Calculated properties

compound; symmetry; functional; result
CaIrF6; C2/m, #12; HSE06; largest absolute integrated magnetization in any Ir atomic sphere 0.54 μB
ZnMo2O4; P-1; HSE06; largest absolute integrated magnetization in any Mo atomic sphere 1.65 μB
Mg30MnVO32; P4/mmm, #123; HSE06; "largest absolute integrated magnetization in any Mn atomic sphere 4.21 μB; largest absolute integrated magnetization in any V atomic sphere 2.23 μB"
CuHgGeF6; C2, #5; HSE06; largest absolute integrated magnetization in any Cu atomic sphere 0.62 μB